DFT results

Calculations on Mg₂Mn₃S₈Sc (C2/m, No. 12) with r²SCAN yield an unscreened plasma frequency of 1.05 eV, a v_F,rms of 1.97 ×10⁵ m/s, a product of resistivity and mean free path of 99.4 ×10⁻¹⁶ Ω m², a smallest intraband plasma frequency of 0.84 eV, a largest principal value of ω_p of 1.21 eV and a product of resistivity and electron mean free path along the most favourable axis of 68.9 ×10⁻¹⁶ Ω m².
With r²SCAN, we obtain for CaRu₃V₂ (P4/mmm, No. 123) an unscreened plasma frequency of 2.76 eV, a v_F,rms of 2.70 ×10⁵ m/s, a product of resistivity and mean free path of 20.3 ×10⁻¹⁶ Ω m², a smallest intraband plasma frequency of 2.37 eV, a largest principal value of ω_p of 2.94 eV and a product of resistivity and electron mean free path along the most favourable axis of 20.2 ×10⁻¹⁶ Ω m².
Calculations on ZrPd2Zn3 (P6/mmm) with r²SCAN yield an unscreened plasma frequency of 4.55 eV, a v_F,rms of 4.50 ×10⁵ m/s, a product of resistivity and mean free path of 12.6 ×10⁻¹⁶ Ω m², a smallest intraband plasma frequency of 4.00 eV, a largest principal value of ω_p of 5.50 eV and a product of resistivity and electron mean free path along the most favourable axis of 9.43 ×10⁻¹⁶ Ω m².
With r²SCAN, we obtain for FeIr₃ (C2/m, No. 12) an unscreened plasma frequency of 4.87 eV, a v_F,rms of 4.32 ×10⁵ m/s, a product of resistivity and mean free path of 10.2 ×10⁻¹⁶ Ω m², a smallest intraband plasma frequency of 3.01 eV, a largest principal value of ω_p of 6.70 eV and a product of resistivity and electron mean free path along the most favourable axis of 6.00 ×10⁻¹⁶ Ω m².
With r²SCAN, we obtain for Rh₁₂ScZr₃ (P4/mmm, No. 123) an unscreened plasma frequency of 5.51 eV, a v_F,rms of 4.59 ×10⁵ m/s, a product of resistivity and mean free path of 8.17 ×10⁻¹⁶ Ω m², a smallest intraband plasma frequency of 5.14 eV, a largest principal value of ω_p of 5.68 eV and a product of resistivity and electron mean free path along the most favourable axis of 7.53 ×10⁻¹⁶ Ω m².
Calculations on Cr₂DySi₂ (I4/mmm, No. 139) with r²SCAN yield an unscreened plasma frequency of 3.09 eV, a v_F,rms of 3.72 ×10⁵ m/s, a product of resistivity and mean free path of 21.0 ×10⁻¹⁶ Ω m², a smallest intraband plasma frequency of 2.65 eV, a largest principal value of ω_p of 3.28 eV and a product of resistivity and electron mean free path along the most favourable axis of 19.2 ×10⁻¹⁶ Ω m².
Calculations on Ti2FeNiPd2Al2 (P-4m2) with r²SCAN yield an unscreened plasma frequency of 3.68 eV, a v_F,rms of 3.60 ×10⁵ m/s, a product of resistivity and mean free path of 13.6 ×10⁻¹⁶ Ω m², a smallest intraband plasma frequency of 3.67 eV, a largest principal value of ω_p of 3.70 eV and a product of resistivity and electron mean free path along the most favourable axis of 13.3 ×10⁻¹⁶ Ω m².
With r²SCAN, we obtain for Al₆PtY (P4/mmm, No. 123) an unscreened plasma frequency of 4.28 eV, a v_F,rms of 8.31 ×10⁵ m/s, a product of resistivity and mean free path of 23.7 ×10⁻¹⁶ Ω m², a smallest intraband plasma frequency of 4.21 eV, a largest principal value of ω_p of 4.31 eV and a product of resistivity and electron mean free path along the most favourable axis of 22.4 ×10⁻¹⁶ Ω m².
Calculations on Cu₃GaLa₂Zn₄ (P4̄m2, No. 115) with r²SCAN yield an unscreened plasma frequency of 3.66 eV, a v_F,rms of 3.89 ×10⁵ m/s, a product of resistivity and mean free path of 15.7 ×10⁻¹⁶ Ω m², a smallest intraband plasma frequency of 2.41 eV, a largest principal value of ω_p of 4.15 eV and a product of resistivity and electron mean free path along the most favourable axis of 12.4 ×10⁻¹⁶ Ω m².
Calculations on Ag₂Si₃Y₂ (Cmcm, No. 63) with r²SCAN yield an unscreened plasma frequency of 2.83 eV, a v_F,rms of 4.89 ×10⁵ m/s, a product of resistivity and mean free path of 32.7 ×10⁻¹⁶ Ω m², a smallest intraband plasma frequency of 1.97 eV, a largest principal value of ω_p of 3.19 eV and a product of resistivity and electron mean free path along the most favourable axis of 26.0 ×10⁻¹⁶ Ω m².
Calculations on Ca₃Sn₂Zn₄ (C2/m, No. 12) with r²SCAN yield an unscreened plasma frequency of 3.45 eV, a v_F,rms of 5.85 ×10⁵ m/s, a product of resistivity and mean free path of 26.4 ×10⁻¹⁶ Ω m², a smallest intraband plasma frequency of 2.66 eV, a largest principal value of ω_p of 4.02 eV and a product of resistivity and electron mean free path along the most favourable axis of 19.9 ×10⁻¹⁶ Ω m².
With r²SCAN, we obtain for Mn₂NdSi₂ (I4/mmm, No. 139) an unscreened plasma frequency of 2.46 eV, a v_F,rms of 2.57 ×10⁵ m/s, a product of resistivity and mean free path of 21.4 ×10⁻¹⁶ Ω m², a smallest intraband plasma frequency of 2.22 eV, a largest principal value of ω_p of 2.88 eV and a product of resistivity and electron mean free path along the most favourable axis of 16.1 ×10⁻¹⁶ Ω m².